[DFT (PBEsol)] Ga2In5PSb6 (R3m, #160): volume of the unit cell (hexagonal axes, 42 atoms) = 1324 Å³
[r2SCAN meta-GGA] ReLi2O3 (C2/m, #12): unit cell volume = 206.2 Å³, number of formula units Z = 4
[r2SCAN meta-GGA] brookite (titanium dioxide): cell volume V (24 atoms) = 258.4 Å³
[r2SCAN meta-GGA] Ca4HfAs4 (Cmc21): unit-cell volume (Z = 4) = 958.0 Å³
[rVV10] BAl5N5As (P3m1, #156): cell volume (12 atoms) = 144.2 Å³, volume per atom = 12.02 Å³
[vdW-DF-C09] ZnMg5Se2Te4 (P3m1, #156): unit cell volume = 362.3 Å³, number of atoms in the cell = 12
[PET-OMat-S (machine-learned potential)] rutile tin dioxide: unit cell volume (6 atoms) = 75.76 Å³, volume per atom = 12.63 Å³
[PET-MAD-S 1.6 (machine-learned potential)] tetragonal YNbO4 (I41/a): volume of the unit cell = 297.8 Å³, number of atoms in the cell = 24
[r2SCAN meta-GGA] InAg4Au (Cmmm, #65): unit cell volume (Z = 2) = 216.1 Å³
[r2SCAN meta-GGA] Ru3Co (P-6m2, #187): unit cell volume (Z = 1) = 51.76 Å³
[r2SCAN meta-GGA] PdCaSr (Pnma, #62): cell volume V = 357.6 Å³, number of atoms in the cell = 12
[vdW-DF] WVO5 (I4mm, #107): unit cell volume (14 atoms) = 239.9 Å³
[PET-OMat-S (machine-learned potential)] VN4 (P-1, #2) (remark: not the ground state): cell volume V = 41.92 Å³, number of formula units Z = 1
[r2SCAN meta-GGA] IrNiCoV (Pmmm, #47): unit cell volume (4 atoms) = 48.12 Å³, volume per atom = 12.03 Å³
[r2SCAN meta-GGA] ordered Mg0.25Hg0.25Zn0.5Te0.5Se0.5 (P1, #1): unit cell volume (8 atoms) = 225.2 Å³
[r2SCAN meta-GGA] TiRb2TeO6 (Fm-3m, #225): unit cell volume = 500.0 Å³, number of atoms in the cell = 40, volume per atom = 12.50 Å³